First-principles data

gadolinium cobalt iodide (Gd7CoI12) in P1; r²SCAN+rVV10; E above hull: 9 meV/atom; cohesive energy: 4.01 eV per atom; theoretical density: 6.09 g/cm^3; heat of formation with spin-orbit effects included: -1.376 eV per atom
lithium iron vanadium oxide (Li2Fe3VO8) in R-3m; r²SCAN+U; E above hull: 107 meV/atom; theoretical density: 4.11 g/cm^3
NaCsB2Br8 in P-3; r²SCAN+rVV10; E above hull: 5 meV/atom; cohesive energy: 3.24 eV per atom; theoretical density: 3.92 g/cm^3
KSr2AcS4 in P2/m; r²SCAN+rVV10; E above hull: 41 meV/atom; cohesive energy: 4.92 eV per atom; theoretical density: 4.16 g/cm^3; heat of formation with spin-orbit effects included: -2.298 eV per atom
ScCm(BO3)2 in R-3; r2SCAN meta-GGA; E above hull: 11 meV/atom; cohesive energy: 6.95 eV per atom; theoretical density: 5.95 g/cm^3; total magnetic moment: 7 μB per formula unit; heat of formation with spin-orbit effects included: -3.213 eV per atom
C8H8N2S2 in P2_1/c; r²SCAN+rVV10; E above hull: 162 meV/atom; cohesive energy: 4.85 eV per atom; theoretical density: 1.54 g/cm^3
CH3NH3SnCl3 in Pm; r²SCAN+rVV10; E above hull: 44 meV/atom; cohesive energy: 3.49 eV per atom; theoretical density: 2.40 g/cm^3; heat of formation with spin-orbit effects included: -0.665 eV per atom
Cs8PI5 in I-4; r²SCAN+rVV10; E above hull: 3 meV/atom; cohesive energy: 2.60 eV per atom; theoretical density: 4.15 g/cm^3; heat of formation with spin-orbit effects included: -1.375 eV per atom
potassium strontium bromide (K2Sr3Br8) in C2/m; r²SCAN+rVV10; E above hull: 66 meV/atom; cohesive energy: 3.74 eV per atom; theoretical density: 3.16 g/cm^3
gold indium telluride (AuInTe2) in Pbcn; r²SCAN+rVV10; E above hull: 9 meV/atom; cohesive energy: 3.14 eV per atom; theoretical density: 7.39 g/cm^3; heat of formation with spin-orbit effects included: -0.254 eV per atom
Cu2CeLaO2Se2 in P4mm; r2SCAN meta-GGA; E above hull: 23 meV/atom; cohesive energy: 5.50 eV per atom; theoretical density: 6.90 g/cm^3
thallium strontium gallium fluoride (TlSrGaF6) in P312; r2SCAN meta-GGA; E above hull: 78 meV/atom; cohesive energy: 4.43 eV per atom; theoretical density: 4.71 g/cm^3; heat of formation with spin-orbit effects included: -3.070 eV per atom
IrSF in P3m1; r²SCAN+rVV10; E above hull: 23 meV/atom; cohesive energy: 4.83 eV per atom; theoretical density: 8.85 g/cm^3; heat of formation with spin-orbit effects included: -0.965 eV per atom
C16H12ClN3S in P-1; r²SCAN+rVV10; E above hull: 285 meV/atom; cohesive energy: 5.13 eV per atom; theoretical density: 1.51 g/cm^3
potassium palladium mercury hydride (K2PdHgH6) in Fm-3m; r2SCAN meta-GGA; E above hull: 35 meV/atom; cohesive energy: 2.26 eV per atom; theoretical density: 4.49 g/cm^3; heat of formation with spin-orbit effects included: -0.230 eV per atom
magnesium manganese iodide (MgMnI4) in C2/m; r²SCAN+U+rVV10; E above hull: 0.0 meV/atom; theoretical density: 4.76 g/cm^3; heat of formation with spin-orbit effects included: -1.017 eV per atom